Calculated properties

r²SCAN+rVV10 predicts that tetragonal HgCd3Te4 in I-42m, #121 has a total magnetic moment of 0.00 μB/formula unit.
r2SCAN gives FeNi4Ag3O8 in C2/m (remark: another spin order may be lower) a magnetic moment per formula unit of 2.02 μB.
PBE predicts that NiCoTe2 in P-3m1 has a total magnetic moment per formula unit of 0.00 μB.
r2SCAN predicts that Tl2Pd3PtSe6 in R-3m has a net moment of 0.00 μB/formula unit.
rSCAN predicts that orthorhombic WV3O8 in Pmmm, #47 (remark: another spin order may be lower) has a net moment per formula unit of 4.24 μB.
r2SCAN gives Li5CuIn3 in P3m1 a magnetic moment per formula unit of 0.00 μB.
r2SCAN gives rhombohedral TiCrH4 in R-3m, #166 a total spin moment of 0.00 μB per formula unit.
PBEsol predicts that stannite Ag2CoSnS4 (remark: another spin order may be lower) has a total spin moment per formula unit of 2.9 μB.
r²SCAN+rVV10 predicts that TmBiPo3 in R3m (remark: 4f moments left out) has a total magnetic moment per formula unit of 0.00 μB.
PBEsol+SOC predicts that tetragonal YTi2Mn3 in P4/mmm, #123 (remark: doubtful; another spin order may be lower) has a total spin moment per formula unit of 5.91 μB.
r2SCAN predicts that Fe3CdAlB3 in Pmmn (remark: the magnetic order is undecided) has a magnetic moment of 4.59 μB/formula unit.
r2SCAN gives rhombohedral KNa2Cu3As2 in R-3m, #166 a magnetic moment per formula unit of 0.00 μB.
r²SCAN+U predicts that monoclinic Mo3O5 in C2/m, #12 has a net moment of 0.00 μB/formula unit.
r²SCAN+rVV10 predicts that tetragonal NbPTe3Se in P4/nmm, #129 (remark: the magnetic order is undecided) has a magnetic moment per formula unit of 0.13 μB.
revPBE+D3 predicts that BaYb2CuO5 in Pnma has a net magnetic moment of 1.01 μB per formula unit.
HSE06 gives tetragonal Cu2GaAlTe4 in I-4, #82 a magnetic moment of 0.00 μB per formula unit.
r2SCAN predicts that monoclinic La2LuCoO6 in P2_1/c, #14 has a total spin moment of 0.00 μB/formula unit.
r2SCAN predicts that orthorhombic MnSeO4 in Pnma, #62 has a magnetic moment of 0.00 μB per formula unit.
r2SCAN gives WTc2Si in Fm-3m a total spin moment per formula unit of 0.00 μB.
r2SCAN predicts that trigonal Ba2CoTaSe6 in P-3m1, #164 has a M_tot of 0.00 μB per formula unit.
r2SCAN predicts that cubic LaCu7O12 in Im-3, #204 has a total magnetic moment per formula unit of 0.00 μB.
r²SCAN+U+rVV10 predicts that CaMn5Br12 in C2/m has a net magnetisation per formula unit of 5.00 μ_B.
LDA predicts that CrI3 in P3112 (remark: another spin order may be lower) has a net magnetisation per formula unit of 3.0 μ_B.
PBEsol gives cubic CdCuAl4O8 in F-43m, #216 (remark: another spin order may be lower) a net magnetic moment of 1.00 μB per formula unit.
r2SCAN gives orthorhombic Li4CaYb2As2P2 in Immm, #71 a net magnetic moment of 0.00 μB per formula unit.
HSE06 predicts that Ba3Ga2O6 in I4/mmm has a total spin moment of 0.00 μB/formula unit.
BEEF-vdW gives full-Heusler FeCo2In a magnetic moment of 5.15 μB/formula unit.
r2SCAN gives tetragonal WNiCu2 in P4/nmm, #129 a total spin moment of 0.00 μB/formula unit.
r2SCAN predicts that orthorhombic Ir3Cu5 in Cmmm, #65 has a net moment per formula unit of 2.30 μB.
LAK gives orthorhombic MnFe2Pt4Ni5 in Pmmm, #47 (remark: another spin order may be lower) a magnetic moment per formula unit of 16.32 μB.
PBE predicts that orthorhombic MnZnO2 in Pmc2_1, #26 (remark: other calculations of this phase find no net moment) has a total magnetic moment of 4.99 μB per formula unit.
PBE predicts that trigonal Nb3Mn8Al in P3m1, #156 has a magnetic moment per formula unit of 0.00 μB.